First-principles data

Task: estimate the r²SCAN+rVV10 result for the (102) surface of La2ThO4Te (space group P4/mmm, No. 123).
Answer: E_vac − E_VBM 3.62 eV

Q: What does DFT-r2SCAN give for zinc-blende BeSe (space group F-43m)?
A: The E_f is -0.94 eV per atom.

Q: What does r²SCAN with HSE06 band edges give for a lithium dopant on a cadmium site in CdGaON (space group Pca21, No. 29) (reservoirs: phases into which the host would decompose)?
A: The defect formation enthalpy with the Fermi energy at midgap is 2.50 eV.

Q: What does r²SCAN+rVV10 give for NbPS6 (space group I41/acd, No. 142)?
A: The m_e* is 1.60 m_e.

Task: estimate the DFT-r2SCAN result for a neutral lattice vacancy in open-framework silicon (Si24) (Wyckoff site 8f, x = 0, y = 0.03, z = 0.09, Si-rich chemical potential).
Answer: Δμ_tot 0.0 Bohr magnetons

Task: estimate the DFT-r2SCAN result for Y3MgAu3In2 (space group Amm2).
Answer: reflectivity at 450 nm 51 %, reflectivity at 550 nm 54 %, reflectivity at 633 nm 59 % and reflectivity at 650 nm 60 %

Task: estimate the r²SCAN+rVV10 result for cubic HfRu(100)/orthorhombic Ag2BaSnS4(001), lattice match 3.
Answer: shortest nearest-neighbor distance across the interface 2.52 Å and interface dipole potential step ΔV -0.496 eV

Q: What does HSE06+SOC give for electrons in the conduction band of Pt3Ge (space group I4/mcm, No. 140)?
A: The maximum PF/τ at 300 K is 7.5 ×10¹⁰ W/(m K² s), the maximum PF/τ at 600 K is 15 ×10¹⁰ W/(m K² s) and the maximum PF/τ at 900 K is 20 ×10¹⁰ W/(m K² s).

Q: What does DFT (LDA) give for Ti3STe5 (space group P3m1, No. 156) (at the lattice parameters of Zr3STe5)?
A: The density of electronic states g(E) within roughly 0.2 eV on either side of the Fermi level is 0.588 states/eV per atom.

Q: What does DFT-r2SCAN give for Cu2ZnAl (space group P4/mmm, No. 123)?
A: The G is 50 GPa and the Young's modulus of elasticity is 133 GPa.

Task: estimate the r²SCAN+rVV10 with HSE06 band edges result for a terbium dopant on a strontium site in Sr3BiN (space group Pm-3m, No. 221) (at the allowed chemical potentials that minimize its formation energy).
Answer: energy of formation for net charge +1 with the electron chemical potential at the VBM 0.25 eV and energy of formation for net charge 0 with the electron chemical potential at the VBM 1.17 eV

Q: What does MACE-MPA-0 (machine-learned potential) give for YSc2GaC (space group P4/mmm, No. 123)?
A: The lowest optical phonon frequency at Γ (imaginary shown as negative) is 113.8 cm-1.

Q: What does r²SCAN+U+rVV10 give for RbMgCrCl6 (space group P312, No. 149)?
A: The magnetization is 0.14 T.

Q: What does DFT-r2SCAN give for Y6Co2Ga (space group Immm, No. 71) (remark: metallic, and in good metals electrons carry most of the heat)?
A: The ratio of bulk modulus to shear modulus is 1.79, the speed of longitudinal sound waves is 4.17 km s⁻¹, the sound velocity v_T (shear mode) is 2.36 km s⁻¹, the Debye velocity is 2.62 km s⁻¹, the T_D is 267 K and the minimum lattice thermal conductivity κ_min is 0.58 W/m-K.

Q: What does DFT-r2SCAN give for VNiGa (space group I4mm)?
A: The plasma frequency is 3.45 eV, the RMS Fermi velocity is 2.78 ×10⁵ m/s, the ρ·λ is 13.5 ×10⁻¹⁶ Ω m², the minimum plasma frequency is 3.40 eV, the ω_p,max is 3.47 eV and the ρλ along the most favorable axis is 11.8 ×10⁻¹⁶ Ω m².

Task: estimate the DFT-r2SCAN result for CdAl2SiO6 (space group C2/c, No. 15).
Answer: minimum Si–O interatomic distance 1.62 Å, minimum Al–O interatomic distance 1.77 Å and minimum Cd–O interatomic distance 2.29 Å